Calculated properties

HSE06 predicts that Br2 Li1 Rb1 (space group P4/nmm, tetragonal) has a volume of the unit cell of 252.0 Å³ and a number of formula units Z of 2. MACE-MPA-0 (machine-learned potential) predicts that CdIn2Se4 (space group I-42m) has a volume of the unit cell (14 atoms) of 428.1 Å³. GFN1-xTB (tight binding) gives Ir1 Ni3 Si8 (space group P4/mmm, tetragonal) a volume of the unit cell (12 atoms) of 184.2 Å³. SevenNet-l3i5 (machine-learned potential) gives Mg8Si3GeO16 (space group Pm) a volume of the unit cell (28 atoms) of 304.2 Å³ and a volume per atom of 10.86 Å³. EAM (force field) predicts that Pd2PtNi12 (space group C2/m) has a volume of the unit cell (Z = 2) of 353.3 Å³. r2SCAN+rVV10 gives Bi1 Na1 Te2 (space group Fd-3m, cubic) a volume of the unit cell of 2056 Å³ and a number of formula units Z of 16. PBEsol predicts that Au5Si (space group C2/m) has a volume of the unit cell of 201.8 Å³ and a number of formula units Z of 2. PBE gives Co2 Ge3 Si2 Ti4 (space group Ibam, orthorhombic) a volume of the unit cell (44 atoms) of 625.7 Å³. rVV10 predicts that SiP (space group P-3m1) has a volume of the unit cell (4 atoms) of 84.18 Å³ and a volume per atom of 21.05 Å³. r2SCAN+rVV10 predicts that trilithium borate (space group P63/m, hexagonal) has a volume of the unit cell of 146.3 Å³ and a number of formula units Z of 2. r²SCAN predicts that PdCuPb (space group Cmcm) has a volume of the unit cell (Z = 4) of 214.2 Å³ and a volume per atom of 17.85 Å³. PBEsol predicts that Nd1 Pt1 Sb1 (space group P63mc, hexagonal) has a volume of the unit cell of 140.2 Å³, a number of formula units Z of 2 and a volume per atom of 23.37 Å³. r²SCAN predicts that Nb1 Ru3 Ti1 V1 (space group P4mm, tetragonal) has a volume of the unit cell of 87.36 Å³ and a number of formula units Z of 1. r²SCAN gives Co2 Se4 Zn1 (space group P-3m1, trigonal) a volume of the unit cell (Z = 2) of 282.1 Å³. r²SCAN gives Al2 C1 N1 Ti4 (space group P-3m1, trigonal) a volume of the unit cell (8 atoms) of 107.6 Å³. PBE predicts that As1 Cu4 P3 Zn4 (space group P-43m, cubic) has a volume of the unit cell of 189.4 Å³ and a number of formula units Z of 1.